- Cu₂Al₂SeS₃ [C2, #5]: DFT-HSE06 electronic part of the relative permittivity (εel) 5.69, RI 2.39, birefringence δ 0.020, electronic zero-frequency reflectivity R(0) 0.167, optical polarizability 22.3 Å³ per formula unit
- chalcopyrite CuAlTe₂(110) contacted by hexagonal LaGa₂(101̄1): r²SCAN+rVV10 with HSE06 band edges (remark: this method failed a lab check: a barrier's change between two metals on one substrate) n-type Schottky barrier 1.58 eV, p-type Schottky barrier 0.534 eV
- Pt₄SSe₃Te₄ [Pm, #6], neutral Se vacancy (site 2 of 3), periodic cell with 24 atoms: r²SCAN+rVV10 density of states N(E) averaged over approximately EF ± 0.4 eV 0.345 states/eV per atom
- C40 TiSi2 [P6222]: DFT-HSE06 lowest optical phonon frequency at Γ (imaginary shown as negative) 150.7 cm⁻¹
- SrPt2Zn2 [I4/mmm]: DFT-r2SCAN mean Sr Bader volume 17.9 Å^3, mean Pt Bader volume 26.1 Å^3, mean Zn Bader volume 14.2 Å^3
- Ba2SrRuS6 [R-3]: MACE-MPA-0 (machine-learned potential) (remark: not the ground state) lowest optical phonon frequency at Γ (imaginary shown as negative) -46.44 cm⁻¹
- Sr₃Mo₂N₆ [Imm2, #44]: DFT-r2SCAN strongest IR peak position 519 cm⁻¹, intensity of the strongest infrared line 7109 km/mol, infrared intensity sum 16876 km/mol, highest polar LO phonon frequency 921 cm⁻¹
- Zr₄GeSi [I422, #97]: DFT-r2SCAN density of states N(E) averaged over approximately EF ± 0.2 eV 0.444 states/eV per atom
- Cr₃Ga/AlN(0001̄) interface: r²SCAN with HSE06 band edges (remark: this method failed its lab check) n-type Schottky barrier 2.79 eV, p-type Schottky barrier 2.81 eV
- amorphous As40Se60: r²SCAN with HSE06's shift (remark: a learned potential made the glass; this method failed a lab check: Tauc gap, between like materials) calculated E_Tauc 1.571 eV
- Pa-3 PdSb2(110) on Fm-3m CaF2(110): r²SCAN+rVV10 (remark: this method failed a lab check: work of separation) W_sep 0.47 J m⁻²
- potassium tetrafluoromanganate(III) (KMnF₄) [P4/mmm, #123]: DFT-HSE06 Δn at 193 nm (HSE06 bands) 0.388, 193 nm refractive index calculated with the HSE06 hybrid functional 1.65
- Zr5NiSb3 [P63/mcm], Ni and Sb on each other's sites, charge: 0: DFT-r2SCAN formation energy of a close antisite pair 1.64 eV
- Mg₄Mn₃Ga₃ [Cmmm, #65]: DFT-r2SCAN formation energy -0.15 eV atom⁻¹
- PrSbO₄ [P2₁/c, #14]: DFT-r2SCAN ⟨q_Bader⟩(Pr) 2.31 e, ⟨q_Bader⟩(Sb) 3.04 e, ⟨q_Bader⟩(O) -1.34 e
- HfZr2N [Cmc21], -4.5% biaxial strain in the (010) plane, other dimensions held: v2-sregTM density of states N(E) averaged over approximately EF ± 0.2 eV 0.638 states/eV per atom
- Ta₆RhIr [Pm3̄, #200]: DFT-r2SCAN electron-phonon interaction constant λel-ph 0.24, Σλ_ν/λ for the three lowest phonon branches (ν = 1–3) 12 %, superconducting Tc 0.00 K, superconducting Tc from anisotropic theory 0.00 K, γ (with electron-phonon mass enhancement) 7.7 mJ/(K² mol of formula units), density of states at the Fermi level for both spins 0.33 per eV per atom
- Na₄CuPu₃S₈ [R3̄m, #166]: DFT-r2SCAN mean Na Bader volume 9.3 Å^3, mean Cu Bader volume 13.2 Å^3, mean Pu Bader volume 19.2 Å^3, mean S Bader volume 30.9 Å^3
- VCr₂Mn [F4̄3m, #216]: DFT-r2SCAN wavelength of the reflectance dip 410 nm, dip reflectance 50 %
- 3R-molybdenum sulfide selenide [R3m, #160], H interstitial: DD-RSH-CAM (+/0) donor level above the valence band 1.03 eV, (+/0) donor level below the conduction band 0.31 eV, (0/−) acceptor level above the valence band 1.32 eV, (0/−) acceptor level below the conduction band 0.02 eV
- Li3AgO3 [P42/mnm]: DFT-r2SCAN mean atomic volume 10.5 Å3/atom
- Mg2V3S5 [C2/m]: DFT-r2SCAN density 3.62 g cm⁻³, E_compound − E_competing phases 42 meV/atom, cohesive energy Ec 4.64 eV atom⁻¹
- NaBaBO3 [C2/m], at 300 K: DFT-r2SCAN percentage ratio of third-order to harmonic forces under classical thermal sampling 15
- tantalum tetrachloride (TaCl₄) [C2/m, #12], temp. 600 K: r²SCAN+rVV10 frequency ω at which the normalized cumulative κL reaches 50% 46 cm⁻¹, frequency ω at which the normalized cumulative κL reaches 90% 134 cm⁻¹